Simulation summary

Formula  Symmetry  Functional  Mean C Bader volume [Å3]  Mean H Bader volume [Å3]  Mean As Bader volume [Å3]  Mean N Bader volume [Å3]  Mean Cl Bader volume [Å3]
C6H6As2Cl4N2  P-1  r2SCAN+rVV10  10.1  6.7  18.7  13.3  31.1